Calculations on the P 2p3/2 core level of BaZr4(PO4)6 in R-3 with HSE06 yield a binding energy relative to the valence band maximum of 129.85 eV.
Calculations on Lu1 Mg1 N1 O1 in P4/mmm with LAK yield a ΔH$_f$ of -2.3 eV/atom.
With r²SCAN, we obtain for Au1 Fe1 Zr3 in Fmmm a number of 4d electrons per zirconium atom in filled states of 3.1, a centre of gravity of the occupied Zr 4d states with respect to the Fermi energy of -1.82 eV, a number of 3d electrons per iron atom in filled states of 6.9, a centre of gravity of the occupied Fe 3d states with respect to the Fermi energy of -1.94 eV, a number of 5d electrons per gold atom in filled states of 9.5 and a centre of gravity of the occupied Au 5d states with respect to the Fermi energy of -5.19 eV.
Calculations on As1 Cu1 Li2 in F$\bar{4}$3m with PET-OMat-S (machine-learned potential) yield a G$_{VRH}$ of 36.63 GPa, a VRH Young's modulus of 92.49 GPa, an elastic constant C$_{11}$ of 84.96 GPa, an elastic constant C$_{12}$ of 54.81 GPa, an elastic constant C$_{44}$ of 65.39 GPa and a Poisson's ratio from the Hill-averaged bulk and shear moduli of 0.262.